Computed values

Compound	Space group	System	Functional	Remark	Result
a-HfO$_{2}$ covered by Sb$_{3}$Hf	-	-	r2SCAN	a learned potential made the glass	work function of the metal surface exposed by separating the interface 4.215 eV; unrelaxed W$_{sep}$ 1.074 J/m2
MnAmI$_{6}$	C2/m	-	r2SCAN+U+rVV10	-	NN Mn–I separation 2.89 angstrom; NN Am–I separation 3.03 angstrom
magnesium chromate(VI) (MgCrO$_{4}$)	Cmcm	-	r2SCAN	-	optical dielectric constant 3.49; ionic permittivity 3.90; n 1.87; birefringence δ 0.107; R (below E$_{g}$) 0.092; high-frequency polarizability α$_{∞}$ 7.83 Å³ per formula unit
TlHgAuS$_{2}$	P2/c	-	r2SCAN+rVV10	-	EFG V$_{zz}$ (Tl) 6.07 ×10²¹ V/m²; EFG V$_{zz}$ (S) -4.62 ×10²¹ V/m²; electric field gradient asymmetry η at the sulfur nucleus 0.75; size of the S NMR quadrupolar coupling C$_{Q}$ 7.75 MHz; maximum sulfur nuclear quadrupole resonance (NQR) frequency 4.22 MHz
Y$_{3}$Pd$_{12}$Sb	P4/mmm	-	r2SCAN	-	D(E$_{F}$) 0.27 per eV per atom
C4H9N9O5	P-1	-	r2SCAN+rVV10	-	energy above the convex hull 368 meV per atom; cohesive energy 4.30 eV/atom; theoretical density 1.86 g/cm^3
V$_{2}$CuGa	Pmmm	-	r2SCAN	The state that began with all its spins parallel has moments of quite other sizes, and lies 117 meV per spin above this order in r2SCAN, which is far less than in the model. So its spins don't follow the model, and none of these values can be relied on	⟨μ$_{spin}$(V)⟩ including induced moments 1.53 μ_B
MgZnS$_{2}$	Pmc2$_{1}$	substitutional Nd on the Zn site	r2SCAN with HSE06 band edges	further charges may be stable	non-4f unpaired-electron count for net charge +1 0.00; non-4f unpaired-electron count for net charge 0 1
Hf$_{2}$ZrCu$_{6}$	P6/mmm	-	r2SCAN	-	free-carrier plasma frequency 4.35 eV; rms band velocity at the Fermi level 5.31 ×10⁵ m/s; product of resistivity and mean free path 14.6 ×10⁻¹⁶ Ω m²; minimum plasma frequency 4.20 eV; largest principal plasma frequency 4.63 eV; resistivity × MFP along the best axis 12.4 ×10⁻¹⁶ Ω m²
AgPaCl$_{6}$	C2/m	-	HSE06	-	computed band gap of the monolayer 3.08 eV
Sc$_{6}$FeGe$_{2}$	P$\bar{6}$2m	-	r2SCAN	-	formation energy from the elements -0.53 eV/atom
PtCoAl	C2/m	-	LDA	doubtful: it includes the strain energy of another functional's geometry	formation energy from the elements -0.61 eV/atom
MgAg6Al3	P21/m	(001) surface	r2SCAN	-	surface energy per unit area 0.88 J/m2
AlW$_{8}$	I4/mmm	-	EAM (force field)	without LO-TO splitting	maximum zone-center phonon frequency (no LO-TO splitting) 300 cm⁻¹
NaCuMnSe$_{2}$	Cm	-	PBEsol	doubtful	hole effective mass (harmonic mean over directions) 0.346 mₑ
HfS2 on BiITe	-	-	r2SCAN+rVV10 with HSE06 band edges	-	conduction band offset E$_{c}$(HfS$_{2}$) − E$_{c}$(BiITe) -0.214 eV
SiP2Se6	R3	electrons	HSE06 + SOC	-	Seebeck coefficient at 900 K and a carrier concentration of 1e+18 cm⁻³ -507 uV/K; Seebeck coefficient at 900 K and a carrier concentration of 1e+19 cm⁻³ -316 uV/K; Seebeck coefficient at 900 K and a carrier concentration of 1e+20 cm⁻³ -169 uV/K; Seebeck coefficient at 900 K and a carrier concentration of 1e+21 cm⁻³ -111 uV/K
trichloromethane (CHCl$_{3}$)	Pnma	-	r2SCAN+rVV10 shifted to the HSE06 gap	-	n$_{∞}$ 1.70; optical dielectric constant 2.88; index of refraction at 589 nm 1.72; long-wavelength birefringence 0.149; Δn at 589 nm 0.158; Abbe's number 52
YBiRu2O7	Imma	-	r2SCAN	-	cohesive energy 5.37 eV/atom; theoretical density 7.56 g/cm^3; formation enthalpy with spin-orbit coupling -1.796 eV/atom
PuBr3-type neptunium(III) bromide	-	-	r2SCAN+rVV10	-	elastic constant C$_{11}$ 65.9 GPa; elastic constant C$_{12}$ 16.4 GPa; elastic constant C$_{13}$ 25.6 GPa; elastic constant C$_{22}$ 25.3 GPa; elastic constant C$_{23}$ 9.5 GPa; elastic constant C$_{33}$ 75.7 GPa
NbSb$_{3}$O$_{8}$	Pc	-	r2SCAN	-	atomic volume 13.3 Å³ per atom
C40 tantalum digermanide(10$\bar{1}$0) slab	-	outermost layer half a layer of Ta, subsurface 2 Ge	r2SCAN	-	workfunction 4.27 eV
Ir(111) on BaWO4(101) (scheelite structure)	-	-	r2SCAN+rVV10	-	interlayer distance at the interface 2.29 angstrom
Ga$_{2}$SnSiSe$_{2}$	R3m	-	r2SCAN+rVV10	-	atomic volume 25.7 Å³ per atom